{"compound": "Nb₂Cr₂CN₂", "space_group": "Imm2", "method": "DFT-PBEsol", "remark": "doubtful; another spin order may be lower", "net magnetic moment [μB per formula unit]": 1.31}
{"compound": "CdGeTe₂", "space_group": "R-3m", "method": "HSE06+D3", "total spin moment [μB/formula unit]": 0.00}
{"compound": "Rh₂InSi", "space_group": "Pmmn", "method": "r2SCAN+rVV10", "magnetic moment per formula unit [μB]": 0.00}
{"compound": "C40 tantalum disilicide", "method": "DFT-r2SCAN", "net magnetic moment [μB per formula unit]": 0.00}
{"compound": "MnCu₄Al₅", "space_group": "P4/mmm", "method": "GAM", "remark": "another spin order may be lower", "magnetic moment [μB/formula unit]": 2.35}
{"compound": "Sr₈Cu₄Mn₆O₁₅S₄", "space_group": "C2/m", "method": "DFT-r2SCAN", "magnetic moment [μB per formula unit]": 7.30}
{"compound": "Cd₂Si₂BiP₃", "space_group": "C2", "method": "r2SCAN+rVV10", "M_tot per f.u. [μB]": 0.00}
{"compound": "HgMnS₂", "space_group": "P3m1", "method": "AM05", "remark": "not the ground state", "net magnetic moment [μB/formula unit]": 4.99}